First-principles data

crystal, space group, theory, result
CsAuC2N2, R-3, DFT-PBE, "unit cell volume (hexagonal axes, Z = 9) 1702 Å³"
cubic perovskite BaSiO3, Pm-3m, MACE-MPA-0 (machine-learned potential), unit cell volume 56.79 Å³; number of atoms in the cell 5; volume per atom 11.36 Å³
rock salt zinc(II) oxide, Fm-3m, SevenNet-0+D3(BJ) (machine-learned potential), unit cell volume (Z = 4) 79.62 Å³; volume per atom 9.952 Å³
HfAlIr2, Fm-3m, DFT-PBEsol, unit cell volume 247.8 Å³; number of atoms in the cell 16
BeZnCd4Se6, Cm, DFT-PBEsol, unit cell volume (Z = 2) 595.5 Å³; volume per atom 24.81 Å³
HfP2 (hafnium diphosphide), Pnma, DFT (r2SCAN), unit cell volume (12 atoms) 196.8 Å³
Ir6SnPb5, R32, r²SCAN+SOC, unit cell volume (hexagonal axes) 747.6 Å³; number of atoms in the cell 36
CaCdAs, C2/m, DFT (r2SCAN), unit cell volume (12 atoms) 309.0 Å³
delafossite CuAlO2, R-3m, DFT-PBEsol, unit cell volume (hexagonal axes) 119.1 Å³; number of formula units Z 3
KFeS3, R-3m, DFT (r2SCAN), unit cell volume (hexagonal axes) 641.6 Å³; number of atoms in the cell 30
Zn2Al2O5, Ima2, MS1, unit cell volume 358.0 Å³; number of formula units Z 4
Zr4Ni4LiAg, P4/m, DFT-PBEsol, unit cell volume 161.9 Å³; number of formula units Z 1
ZrTi2N3, Immm, PET-OMAD-S (machine-learned potential), unit cell volume 122.2 Å³; number of formula units Z 2
Ga2Al4NSb5, P3m1, PET-OMAD-S (machine-learned potential), unit cell volume 310.9 Å³; number of atoms in the cell 12
Mg2ZrTi, P4mm, OFR2, unit cell volume 83.22 Å³; number of formula units Z 1
AlPO4 (aluminium phosphate), Cmcm, r²SCAN+rVV10, unit cell volume (Z = 4) 229.2 Å³
Ga3Al3P5As, P3m1, DFT-PBEsol, unit cell volume (Z = 1) 248.1 Å³; volume per atom 20.68 Å³
cubic cadmium sulphide, F-43m, PET-OMat-S (machine-learned potential), unit cell volume (Z = 4) 209.2 Å³; volume per atom 26.15 Å³
Sc6Ta2C7, C2/m, DFT (r2SCAN), unit cell volume 782.4 Å³; number of formula units Z 4
Sc2Ni2Sb, P4/mbm, DFT (r2SCAN), unit cell volume (10 atoms) 168.1 Å³
TiCo, Pm-3m, DFT (r2SCAN), unit cell volume 26.69 Å³; number of atoms in the cell 2
Hf7O13(TeO3), P1, DFT (r2SCAN), unit cell volume (Z = 1) 283.7 Å³
tetradymite (Bi2Te2S), R-3m, BEEF-vdW, "unit cell volume (hexagonal axes, 15 atoms) 512.4 Å³"
Ag7Cu, Fmmm, PET-OMat-S (machine-learned potential), unit cell volume (32 atoms) 547.9 Å³